Computed values

Q: What does r2SCAN+rVV10 give for a Pnma CoB(001)/Pmn2_1 Cu2ZnSiS4(010) junction?
A: The shortest interatomic distance across the interface is 2.02 Å and the interfacial dipole shift is 0.678 eV.

Task: estimate the r2SCAN+rVV10 result for an I4/mmm MoSi2(001)/P2/c InTaO4(010) junction.
Answer: shortest interatomic distance across the interface 1.71 Å and interfacial dipole shift 0.89 eV